Within r2SCAN, hexagonal Mn4ZnInC2 (P-6m2) is found to have a 450 nm reflectance of 48 %, a 550 nm reflectance of 51 %, a 633 nm reflectance of 51 % and a 650 nm reflectance of 52 %.
tetragonal Ba2NiAgN (P4/mmm) was studied in r2SCAN, where its 450 nm reflectance equals 42 %, its 550 nm reflectance equals 43 %, its 633 nm reflectance equals 41 % and its 650 nm reflectance equals 41 %.
Within r2SCAN, rhombohedral La2Au15Sn2 (R-3m) is found to have a 450 nm reflectance of 51 %, a 550 nm reflectance of 50 %, a 633 nm reflectance of 59 % and a 650 nm reflectance of 60 %.
Within r2SCAN, BaSr2LaPd (P4/mmm) is found to have a 450 nm reflectance of 50 %, a 550 nm reflectance of 55 %, a 633 nm reflectance of 56 % and a 650 nm reflectance of 56 %.
Within r2SCAN, tetragonal BaAuZn2Al (I4mm) is found to have a 450 nm reflectance of 64 %, a 550 nm reflectance of 68 %, a 633 nm reflectance of 72 % and a 650 nm reflectance of 71 %.
Within r2SCAN, tetragonal SrIr2GaSn (P4/nmm) is found to have a 450 nm reflectance of 53 %, a 550 nm reflectance of 53 %, a 633 nm reflectance of 55 % and a 650 nm reflectance of 56 %.
Within r2SCAN, orthorhombic LaRh5Ge2 (Immm) is found to have a 450 nm reflectance of 57 %, a 550 nm reflectance of 57 %, a 633 nm reflectance of 59 % and a 650 nm reflectance of 59 %.
Within r2SCAN, hexagonal Sc5Sn3 (P63/mcm) is found to have a 450 nm reflectance of 48 %, a 550 nm reflectance of 48 %, a 633 nm reflectance of 55 % and a 650 nm reflectance of 55 %.
tetragonal ZrIr3Al2 (P4/mmm) was studied in r2SCAN, where its 450 nm reflectance equals 50 %, its 550 nm reflectance equals 48 %, its 633 nm reflectance equals 42 % and its 650 nm reflectance equals 41 %.
Within r2SCAN, orthorhombic Sr3Au4Al4 (Immm) is found to have a 450 nm reflectance of 45 %, a 550 nm reflectance of 48 %, a 633 nm reflectance of 55 % and a 650 nm reflectance of 56 %.
rhombohedral Ca2Pt2Zn15 (R-3m) was studied in r2SCAN, where its 450 nm reflectance equals 63 %, its 550 nm reflectance equals 67 %, its 633 nm reflectance equals 74 % and its 650 nm reflectance equals 75 %.
tetragonal Ca2RuAuN (P4/mmm) was studied in r2SCAN, where its 450 nm reflectance equals 53 %, its 550 nm reflectance equals 59 %, its 633 nm reflectance equals 61 % and its 650 nm reflectance equals 62 %.